First-principles data

We ran r2SCAN+rVV10 on ordered Sr3Sb0.5P1.5 (space group P21/m, #11) and found that its mean Bader basin volume (Sr) is 22.7 Å³, its mean Bader basin volume (Sb) is 57.9 Å³ and its mean Bader basin volume (P) is 48.6 Å³.
We ran r2SCAN on Ta2CrAl3 (space group R-3m, #166) and found that its mean Bader basin volume (Ta) is 18.6 Å³, its mean Bader basin volume (Cr) is 23.6 Å³ and its mean Bader basin volume (Al) is 10.6 Å³.
We ran r2SCAN+U on Rb7DyFe6O2(PO4)8 (space group P-1, #2) and found that its mean Bader basin volume (Rb) is 26.9 Å³, its mean Bader basin volume (Dy) is 13.6 Å³, its mean Bader basin volume (Fe) is 8.3 Å³, its mean Bader basin volume (P) is 2.8 Å³ and its mean Bader basin volume (O) is 16.0 Å³.
When MoFe2 (space group Fd-3m, #227) is calculated with r2SCAN, the mean Bader basin volume (Mo) is 15.7 Å³ and the mean Bader basin volume (Fe) is 11.6 Å³.
When CsCuCdS2 (space group Cmme) is calculated with r2SCAN+rVV10, the mean Bader basin volume (Cs) is 36.2 Å³, the mean Bader basin volume (Cu) is 17.9 Å³, the mean Bader basin volume (Cd) is 18.6 Å³ and the mean Bader basin volume (S) is 29.3 Å³.
When NaMo2(PO4)3 (space group C2, #5) is calculated with r2SCAN+U, the mean Bader basin volume (Na) is 9.4 Å³, the mean Bader basin volume (Mo) is 10.5 Å³, the mean Bader basin volume (P) is 2.8 Å³ and the mean Bader basin volume (O) is 16.4 Å³.
We ran r2SCAN on TiTaMoGa (space group P4mm) and found that its mean Bader basin volume (Ti) is 10.7 Å³, its mean Bader basin volume (Ta) is 16.4 Å³, its mean Bader basin volume (Mo) is 19.1 Å³ and its mean Bader basin volume (Ga) is 18.2 Å³.
When SiP2O7 (space group P-1, #2) is calculated with r2SCAN, the mean Bader basin volume (Si) is 2.5 Å³, the mean Bader basin volume (P) is 2.7 Å³ and the mean Bader basin volume (O) is 14.1 Å³.
We ran r2SCAN+U on Ac2MnFeO6 (space group Cmmm, #65) and found that its mean Bader basin volume (Mn) is 7.2 Å³, its mean Bader basin volume (Fe) is 7.0 Å³, its mean Bader basin volume (Ac) is 20.1 Å³ and its mean Bader basin volume (O) is 11.9 Å³.
We ran r2SCAN+rVV10 on TlAg2TcCl8 (space group P-1, #2) and found that its mean Bader basin volume (Tl) is 24.1 Å³, its mean Bader basin volume (Ag) is 20.3 Å³, its mean Bader basin volume (Tc) is 12.3 Å³ and its mean Bader basin volume (Cl) is 26.6 Å³.
We ran r2SCAN on TaH (space group Cccm) and found that its mean Bader basin volume (Ta) is 15.9 Å³ and its mean Bader basin volume (H) is 4.5 Å³.
We ran r2SCAN on LiBa3Re2O9 (space group P-3m1, #164) and found that its mean Bader basin volume (Li) is 3.2 Å³, its mean Bader basin volume (Ba) is 21.1 Å³, its mean Bader basin volume (Re) is 9.7 Å³ and its mean Bader basin volume (O) is 12.6 Å³.
We ran r2SCAN on TmAsSe (space group Pnma) and found that its mean Bader basin volume (Tm) is 14.6 Å³, its mean Bader basin volume (As) is 22.6 Å³ and its mean Bader basin volume (Se) is 27.2 Å³.
We ran r2SCAN+rVV10 on CuScSn2Se5 (space group Cmc21) and found that its mean Bader basin volume (Cu) is 13.8 Å³, its mean Bader basin volume (Sc) is 10.6 Å³, its mean Bader basin volume (Sn) is 23.3 Å³ and its mean Bader basin volume (Se) is 29.7 Å³.
We ran r2SCAN on Ca2Rh2Zn3 (space group C2/m) and found that its mean Bader basin volume (Ca) is 14.5 Å³, its mean Bader basin volume (Rh) is 24.7 Å³ and its mean Bader basin volume (Zn) is 18.5 Å³.
We ran r2SCAN on LiAuF5 (space group P-1, #2) and found that its mean Bader basin volume (Li) is 3.1 Å³, its mean Bader basin volume (Au) is 15.2 Å³ and its mean Bader basin volume (F) is 15.4 Å³.
When CaRh2Ga2 (space group P4/mbm, #127) is calculated with r2SCAN, the mean Bader basin volume (Ca) is 12.4 Å³, the mean Bader basin volume (Rh) is 20.4 Å³ and the mean Bader basin volume (Ga) is 13.5 Å³.
We ran r2SCAN on HfNb2Sb (space group Cmcm) and found that its mean Bader basin volume (Hf) is 16.9 Å³, its mean Bader basin volume (Nb) is 17.9 Å³ and its mean Bader basin volume (Sb) is 27.4 Å³.
When YRhPd4 (space group Cmmm, #65) is calculated with r2SCAN, the mean Bader basin volume (Y) is 15.5 Å³, the mean Bader basin volume (Pd) is 17.8 Å³ and the mean Bader basin volume (Rh) is 18.1 Å³.
When HfVN (space group P4/nmm, #129) is calculated with r2SCAN, the mean Bader basin volume (Hf) is 11.8 Å³, the mean Bader basin volume (V) is 13.8 Å³ and the mean Bader basin volume (N) is 11.6 Å³.
We ran r2SCAN on BaAu2In (space group R-3m, #166) and found that its mean Bader basin volume (Ba) is 28.4 Å³, its mean Bader basin volume (Au) is 29.6 Å³ and its mean Bader basin volume (In) is 23.8 Å³.
When NaHfO(AsO4) (space group C2/c, #15) is calculated with r2SCAN, the mean Bader basin volume (Na) is 9.0 Å³, the mean Bader basin volume (Hf) is 10.0 Å³, the mean Bader basin volume (As) is 7.6 Å³ and the mean Bader basin volume (O) is 16.1 Å³.
When Rh2ZnIn (space group P4/mmm) is calculated with r2SCAN, the mean Bader basin volume (Rh) is 17.2 Å³, the mean Bader basin volume (Zn) is 11.4 Å³ and the mean Bader basin volume (In) is 13.9 Å³.
When BaAl4O7 (space group Pnma) is calculated with r2SCAN, the mean Bader basin volume (Ba) is 26.7 Å³, the mean Bader basin volume (Al) is 3.5 Å³ and the mean Bader basin volume (O) is 17.3 Å³.
We ran r2SCAN+rVV10 on Y6NiI10 (space group P-1, #2) and found that its mean Bader basin volume (Y) is 17.1 Å³, its mean Bader basin volume (Ni) is 34.5 Å³ and its mean Bader basin volume (I) is 47.6 Å³.
When Ti4Mn3Ir (space group Pmmm, #47) is calculated with r2SCAN, the mean Bader basin volume (Ti) is 9.8 Å³, the mean Bader basin volume (Mn) is 16.2 Å³ and the mean Bader basin volume (Ir) is 22.3 Å³.
When C12H14ClN5O2S (space group P-1, #2) is calculated with r2SCAN+rVV10, the mean Bader basin volume (C) is 9.0 Å³, the mean Bader basin volume (H) is 5.1 Å³, the mean Bader basin volume (O) is 17.2 Å³, the mean Bader basin volume (N) is 14.1 Å³, the mean Bader basin volume (S) is 33.3 Å³ and the mean Bader basin volume (Cl) is 29.4 Å³.
When TiNbMoIr (space group F-43m, #216) is calculated with r2SCAN, the mean Bader basin volume (Ti) is 9.4 Å³, the mean Bader basin volume (Nb) is 13.2 Å³, the mean Bader basin volume (Mo) is 17.5 Å³ and the mean Bader basin volume (Ir) is 22.7 Å³.
We ran r2SCAN on Rh4Ir5Pt (space group C2/m, #12) and found that its mean Bader basin volume (Rh) is 13.3 Å³, its mean Bader basin volume (Ir) is 14.5 Å³ and its mean Bader basin volume (Pt) is 15.4 Å³.
When PtZnIn4 (space group P4/mmm, #123) is calculated with r2SCAN, the mean Bader basin volume (Pt) is 25.6 Å³, the mean Bader basin volume (Zn) is 18.6 Å³ and the mean Bader basin volume (In) is 22.5 Å³.
We ran r2SCAN on YPdCuGa2 (space group I-4m2) and found that its mean Bader basin volume (Y) is 16.2 Å³, its mean Bader basin volume (Pd) is 20.9 Å³, its mean Bader basin volume (Cu) is 15.7 Å³ and its mean Bader basin volume (Ga) is 17.7 Å³.
We ran r2SCAN+rVV10 on BaPb2SnS4 (space group Imma) and found that its mean Bader basin volume (Ba) is 25.5 Å³, its mean Bader basin volume (Pb) is 25.1 Å³, its mean Bader basin volume (Sn) is 24.1 Å³ and its mean Bader basin volume (S) is 29.7 Å³.